According to DFT-PBE, cubic tantalum carbide has a cell volume of 89.86 Å³ and a number of formula units Z of 4.

At the PBE+U level, rutile-type chromium dioxide shows a unit cell volume of 58.92 Å³ and a number of atoms in the cell of 6.

At the DFT-PBEsol level, BaPb3S4 in P4/mmm shows a cell volume (8 atoms) of 218.2 Å³.

At the MACE-MPA-0 (machine-learned potential) level, ordered Ga₀.₇₅In₀.₂₅As in Cm, no. 8 shows a unit cell volume (16 atoms) of 404.8 Å³ and a volume per atom of 25.30 Å³.

At the DFT (r2SCAN) level, AcAl(PO4)2 in C2/m shows a cell volume V (Z = 2) of 298.1 Å³.

At the r2SCAN+rVV10 level, SrMgAg₂ in P6₃/mmc, no. 194 shows a cell volume V of 203.9 Å³, a number of atoms in the cell of 8 and a volume per atom of 25.49 Å³.

According to rigid-ion Morse (force field), Ba₄ZrSnO₈ in Cmmm, no. 65 has a unit-cell volume (Z = 2) of 467.2 Å³.

According to DFT (r2SCAN), LaYAu in Amm2 has a conventional cell volume (18 atoms) of 522.0 Å³.